Y6ScInN8 in P2/m, neutral Y vacancy (site 4 of 4), 32-atom cell / DFT-r2SCAN / total spin moment m_s of the cell: 2.967 Bohr magnetons / largest on-site spin moment: 0.281 Bohr magnetons
Ba2MgAu7 in P-4m2 / DFT-r2SCAN / imaginary part of the interband dielectric function at 0.5 eV: 37 / imaginary part of the interband dielectric function at 0.75 eV: 34 / imaginary part of the interband dielectric function at 1 eV: 38 / imaginary part of the interband dielectric function at 1.25 eV: 28 / imaginary part of the interband dielectric function at 1.5 eV: 19 / imaginary part of the interband dielectric function at 2 eV: 9.8